NaCl2 [I4/mmm] was studied in HSE06, where its theoretical direct gap E_g,dir equals 4.224 eV.
Within r²SCAN+rVV10, amorphous Sb22Ge20Se58 (remark: a learned potential made the glass) is found to have a mass per unit volume of 4.828 g/cm3, an elastic modulus (E) of 19.212 GPa, a mean coordination of 2.667, a bond length averaged over all bonds of 2.527 Å and a ΔE_form of -0.172 eV/atom.
Within r²SCAN, the (100) Hf₄CN surface [I4₁md] (film thickness 11.3 Å) is found to have a workfunction of 3.6 eV.
PtCuAl₂ [Fm-3m] was studied in r²SCAN+rVV10, where its theoretical electronic band gap equals 0.0 eV.
Within r²SCAN, LiMgPdSn-type TiFeCoAl is found to have a crystal density of 6.59 g/cm3, an energy above the convex hull of competing phases of -14 meV atom⁻¹ and a cohesive energy (E_coh) of 4.88 eV/atom.
Within r²SCAN+rVV10, a LaRhO₃(110)/trigonal SiO₂(10-10) stack is found to have a minimum distance across the interface d_min of 1.63 Å.
Within r²SCAN, Ra₃Ir₂H₁₂ [P-3m1] is found to have an Ir 5d orbital occupancy per atom of 8.2, a band center ε_5d − E_VBM of occupied Ir states of -1.11 eV, a H 1s orbital occupancy per atom of 1.4 and a band center ε_1s − E_VBM of occupied H states of -2.26 eV.
Within r²SCAN, Ti₂V₂Co [I4/mmm] is found to have an interband ε_2 at 0.5 eV of 81, an interband ε_2 at 0.75 eV of 49, an interband ε_2 at 1 eV of 36, an interband ε_2 at 1.25 eV of 32, an interband ε_2 at 1.5 eV of 31 and an interband ε_2 at 2 eV of 27.